Simulation summary

Crystal  Space group  System  Method  Result
tetragonal CsKSnF4  I4mm, tetragonal  -  r2SCAN+rVV10  electron effective mass m* 1.20 m_e
orthorhombic Sc2SnSe  Cmcm, orthorhombic  -  GGA-PBEsol  volume per atom 21.4 Å^3/atom
cubic YScPdPt  F-43m, cubic  -  r²SCAN  per-atom electron population of the occupied Pt(5d) states 9.0; platinum 5d band centre (filled states only, Fermi level at zero) -3.73 eV
Sr7Cu16MgO24  C2  -  r2SCAN+U  volume per atom 12.9 Å^3/atom
orthorhombic TlCe2Se6  Immm, orthorhombic  -  r2SCAN+rVV10  DOS at the Fermi level (SOC included) 0.57 per eV per atom
orthorhombic LaInO3  Pnma  on the r2SCAN structure  QSGW  calculated minimum direct band gap 5.85 eV
tetragonal Sc3RuCu2  P4/mmm, tetragonal  -  r²SCAN  ρλ figure of merit for c-axis transport 8.882 10⁻¹⁶ Ω m²
monoclinic CsVS2  C2/c, monoclinic  calculated at 600 K  r2SCAN+rVV10  median speed of heat-carrying phonons along the highest-κ direction 2.2 km s⁻¹; median lifetime of phonons carrying heat along the best-conducting direction 1.2 ps
Er2Si2O7  P21/c  -  r²SCAN  V_zz(Si) 1.89 ×10²¹ V/m²; η of the EFG at Si 0.59
wurtzite gallium(III) phosphide  P63mc, hexagonal  Ga-site B (B_Ga), 1 out of 18  MACE-MPA-0 (machine-learned potential)  substitution energy E_sub 1.53 eV
RhPd2Sn4  C2/m  -  r²SCAN  unscreened Drude ħω_p 4.30 eV; minimum Drude plasma frequency over polarization directions 3.43 eV; energy of the lowest plasmon mode 14.81 eV; −ε_1/ε_2 at 633 nm 0.18; solar absorptance of an opaque sample 38 %; visible light transmittance of a 10 nm film 24 %
monoclinic CuGaSTe (010) surface  Cc, monoclinic  4.0 Å thin film  r²SCAN  surface energy γ 0.32 J/m²